compound, space group, functional, result
monoclinic HfZrS₂Se₂, P2₁/m, PET-OMat-S+D3(BJ) (machine-learned potential), cell volume 278.2 Å³; number of atoms in the cell 12
orthorhombic LaCu₄Ni, Cmmm, LDA, unit cell volume 173.6 Å³; number of atoms in the cell 12
monoclinic YSc₂Al₃N₆, C2/m, PET-OMAD-S (machine-learned potential), unit cell volume (Z = 2) 250.0 Å³
Pt3In5Al, P3m1, PBEsol, cell volume 187.9 Å³; number of formula units Z 1
cubic CoN, F4̄3m, rMS-RPBEl, unit cell volume (Z = 4) 75.86 Å³; volume per atom 9.482 Å³
tetragonal K₂AsOF₅, I4mm, PBEsol, conventional cell volume (Z = 2) 280.6 Å³
PdS2, Pnnm, TM, unit cell volume (Z = 2) 104.9 Å³; volume per atom 17.49 Å³
monoclinic C₁₈Cl₁₂, C2/c, HSE06+D3, volume of the conventional unit cell (120 atoms) 2378 Å³; volume per atom 19.82 Å³
rhombohedral In₃Pb₄, R3̄m, LDA, unit cell volume (hexagonal axes) 575.6 Å³; number of formula units Z 3
tetragonal ordered AlP₀.₂As₀.₈, I4̄, PBEsol, unit cell volume 446.7 Å³; number of atoms in the cell 20
tetragonal BaZnSn₃, I4mm, r2SCAN, volume of the conventional unit cell (Z = 2) 287.1 Å³
SnZrCl6, R-3, PET-OMAD-S (machine-learned potential), unit cell volume (hexagonal axes) 655.1 Å³; number of formula units Z 3
AlAs, -, vdW-DF3-opt1, unit cell volume (8 atoms) 184.2 Å³
monoclinic Ge₁₁C, C2, PET-MAD-S 1.6 (machine-learned potential), cell volume 460.2 Å³; number of atoms in the cell 24
orthorhombic Gd₂BeB₇, Pmc2₁, PBE, unit cell volume 218.8 Å³; number of formula units Z 2
CaSrPb2O6, P4/mmm, SevenNet-l3i5 (machine-learned potential), unit cell volume (10 atoms) 155.9 Å³; volume per atom 15.59 Å³
orthorhombic Zr₂CoRuNi₂Si₄, C222, PBE, cell volume (Z = 2) 284.1 Å³
monoclinic W₅Al, C2/m, r2SCAN, cell volume 188.5 Å³; number of atoms in the cell 12
monoclinic Fe₃Ni₇, C2/m, r2SCAN, unit cell volume (Z = 2) 218.8 Å³
orthorhombic FeCoB₈, Fdd2, r2SCAN, unit cell volume 572.8 Å³; number of formula units Z 8
AlB2-type NbB2, P6/mmm, PET-OMAD-S (machine-learned potential), unit cell volume 27.33 Å³; number of formula units Z 1
InBr, Cmcm, PET-OMat-S+D3(BJ) (machine-learned potential), unit cell volume 251.1 Å³; number of formula units Z 4; volume per atom 31.38 Å³
orthorhombic ZnAl₂GeSe₆, Pna2₁, r²SCAN+rVV10, volume of the conventional unit cell (Z = 4) 988.0 Å³
monoclinic Ga₂Te₅, C2/m, r²SCAN+rVV10, volume of the conventional unit cell 448.1 Å³; number of formula units Z 2
NiCu2Sn, Amm2, r2SCAN, volume of the conventional unit cell (16 atoms) 215.1 Å³
monoclinic Au₂MgSiO₄, C2/m, optB88-vdW, volume of the conventional unit cell (16 atoms) 184.8 Å³
rhombohedral MgV₂N₃, R3̄m, r2SCAN, "unit-cell volume (hexagonal axes, Z = 3) 158.9 Å³"
tetragonal Hf₂TaNbGe₂, P4̄m2, r2SCAN, volume of the unit cell (6 atoms) 109.4 Å³; volume per atom 18.23 Å³
orthorhombic ScGaN₂, Cmmm, PET-OMAD-S (machine-learned potential), cell volume V 249.6 Å³; number of formula units Z 6; volume per atom 10.40 Å³
monoclinic AgHgAsTe₃, Cc, r2SCAN, cell volume 738.2 Å³; number of atoms in the cell 24; volume per atom 30.76 Å³
triclinic ordered Sn₀.₂₅Ge₀.₂₅Si₀.₅, P1̄, r2SCAN, volume of the unit cell 1950 Å³; number of atoms in the cell 80
orthorhombic ZnSiP₂, Pna2₁, MACE-MPA-0 (machine-learned potential), unit cell volume 314.7 Å³; number of atoms in the cell 16